First-principles data

formula, symmetry, expt., theory, result
Ba3In2P4, C2/c, -, r2SCAN+rVV10, elastic shear modulus 24 GPa; Young's modulus 61 GPa
Al2Cu7MnSi2, P2/c, -, r²SCAN, elastic shear modulus 48 GPa; Young's modulus 128 GPa
ordered Zr0.25Ti0.75Co, P4/mmm, -, r²SCAN, elastic shear modulus 77.7 GPa; Young's modulus 199 GPa; negative ratio of transverse to axial strain 0.28; density 6.90 g/cm3; K 150 GPa; Ranganathan–Ostoja-Starzewski anisotropy index 0.01
inverse Heusler Fe2NiSi, -, -, r²SCAN, elastic shear modulus 94.2 GPa; Young's modulus 246 GPa; negative ratio of transverse to axial strain 0.31; density 7.41 g/cm3; K 211 GPa; Ranganathan–Ostoja-Starzewski anisotropy index 1.4
Pt9SbZn2, P4/mmm, -, r²SCAN, elastic shear modulus 73 GPa; Young's modulus 198 GPa
skutterudite IrSb3, -, "density 9.35 g/cm³ (skutterudite), bulk modulus 105 GPa (skutterudite, powder, 298 K, Birch fit below 10 GPa, B0' fixed at 6, high-pressure XRD)", r²SCAN, elastic shear modulus 68.8 GPa; Young's modulus 170 GPa; negative ratio of transverse to axial strain 0.24; density 9.13 g/cm3; K 108 GPa; Ranganathan–Ostoja-Starzewski anisotropy index 0.12
Mg2FeTeO6, P1, -, r2SCAN+U, elastic shear modulus 69.1 GPa; Young's modulus 180 GPa; negative ratio of transverse to axial strain 0.31; density 5.03 g/cm3; K 153 GPa; Ranganathan–Ostoja-Starzewski anisotropy index 0.18
Ga3PtSc2, P3m1, -, r²SCAN, elastic shear modulus 44.4 GPa; Young's modulus 116 GPa; negative ratio of transverse to axial strain 0.30; density 7.62 g/cm3; K 90.7 GPa; Ranganathan–Ostoja-Starzewski anisotropy index 0.87
Al3Sc4Si, Pmm2, -, r²SCAN, elastic shear modulus 41.5 GPa; Young's modulus 106 GPa; negative ratio of transverse to axial strain 0.28; density 2.94 g/cm3; K 79.4 GPa; Ranganathan–Ostoja-Starzewski anisotropy index 2.1
LaSe5Sr4, I4/mmm, -, r2SCAN+rVV10, elastic shear modulus 32.7 GPa; Young's modulus 81.2 GPa; negative ratio of transverse to axial strain 0.24; density 4.94 g/cm3; K 52.1 GPa; Ranganathan–Ostoja-Starzewski anisotropy index 1.0
C12H12Ho2N2O16, P-1, -, r2SCAN+rVV10, elastic shear modulus 17.1 GPa; Young's modulus 44.2 GPa; negative ratio of transverse to axial strain 0.29; density 3.01 g/cm3; K 27.1 GPa; Ranganathan–Ostoja-Starzewski anisotropy index 5.1
MnPd14Cu, P4/mmm, -, r²SCAN, elastic shear modulus 57.8 GPa; Young's modulus 156 GPa; negative ratio of transverse to axial strain 0.35; density 11.3 g/cm3; K 177 GPa; Ranganathan–Ostoja-Starzewski anisotropy index 1.4